Q: What does r²SCAN give for MnCuAs(210) surface in #62?
A: The surface ionization energy is 4.42 eV.

Q: What does r2SCAN+U give for MnSiO3(0001) surface in #148?
A: The surface ionization energy is 3.89 eV.

Task: estimate the TASK result for chalcopyrite CdSiSb2(110) surface (9.0 Å film).
Answer: surface ionization energy 4.78 eV

Task: estimate the HSE result for K4B10O15(OH)4(11-1) surface in #15 (top layer K, then a half-occupied layer of K2H2 and O, from the bulk band edges).
Answer: surface ionization energy 6.65 eV

Q: What does r²SCAN give for Dy2Be2GeO7(201) surface in #113 (top layer 2 O, then O, from the bulk band edges) (remark: 4f levels left out)?
A: The surface ionization energy is 6.86 eV.

Q: What does r²SCAN give for Sr5Cu2O8(110) surface in #139 (top layer a half-occupied layer of Sr, then 4 O, from the bulk band edges) (remark: The ionisation energy lies outside the usual range, so it may be wrong)?
A: The surface ionization energy is 1.89 eV.

Task: estimate the r2SCAN+rVV10 result for hexagonal antiperovskite Ba3SbN(10-10) surface (top layer Sb, then Ba, from the bulk band edges).
Answer: surface ionization energy 3.27 eV

Q: What does r2SCAN+rVV10 give for Rb2CdPb(100) surface in #63?
A: The surface ionization energy is 1.90 eV.

Q: What does r²SCAN give for CaMg2P2O8(10-11) surface in #147 (7.7 Å film)?
A: The surface ionization energy is 6.84 eV.

Q: What does GGA-PBEsol give for WMoAl2N4(11-20) surface in #156 (4.5 Å film)?
A: The surface ionization energy is 3.66 eV.

Task: estimate the HSE result for BaSr5Te6(111) surface in #12 (top layer Sr2Te2, then BaSrTe2, from the bulk band edges).
Answer: surface ionization energy 4.91 eV

Task: estimate the HSE result for the (010) surface of Zn4SSe3 in Cm (7.9 Å film).
Answer: surface ionization energy 6.44 eV

Q: What does HSE give for Sr3ZnPtO6(10-11) surface in #167 (top layer O, then SrZn, from the bulk band edges)?
A: The surface ionization energy is 4.91 eV.

Q: What does r²SCAN give for C-type La2O3(201) surface (top layer O (out of 3 O), then La, La, 2 O, 2 O (out of 3 O) and O, from the bulk band edges)?
A: The surface ionization energy is 4.59 eV.

Task: estimate the HSE result for Mg2ZnSb2(01-11) surface in #156 (top layer Sb, then Mg, from the bulk band edges).
Answer: surface ionization energy 4.69 eV

Task: estimate the r2SCAN+U result for the (010) surface of Fe10O11 in P-1 (ending in half a plane of O over Fe and O, from the bulk band edges).
Answer: surface ionization energy 4.57 eV